Formula  Symmetry  Functional  Volume [Å³ per atom]
RuPt5  Cmmm  r2SCAN meta-GGA  15.0
ScCoAg2F7  Imma  r2SCAN+U  14.0
LaCl  C2/m  optPBE-vdW  33.5
MnLi5H8  Cmmm  r2SCAN meta-GGA  8.8
Ta2ZrTiGe2  I4mm  r2SCAN meta-GGA  17.9
TaAu3Se2Te2  Cmm2  PET-OMAD-S (machine-learned potential)  28.9
YLa3As4  Cmmm  r2SCAN+rVV10  28.2
V3TaTi2C4  P-3m1  MACE-MPA-0 (machine-learned potential)  11.8
Cu2AgI4  P-42m  PET-MAD-S 1.6 (machine-learned potential)  32.3
WDyBa2O6  C2/m  r2SCAN+U  14.9
In3GaAs2Sb2  Amm2  PET-OMat-S (machine-learned potential)  31.5
InAg6Mg  P4/mmm  r2SCAN meta-GGA  17.9